First-principles data

At the TM level, Y3MnAl3Si2 in P-62m (remark: not the ground state) shows a density of states within about 0.4 eV of the Fermi energy of 0.465 states/eV per atom, a spin polarization P close to the Fermi level of -38.26 % and a maximum spin magnetic moment on a single atom of 2.301 μ_B. According to r2SCAN+rVV10, ZnSnWSe5 in C2 has a crystallographic density D_x of 6.71 g/cc, a decomposition energy (negative if stable) of 63 meV per atom and a cohesion energy of 3.92 eV/atom.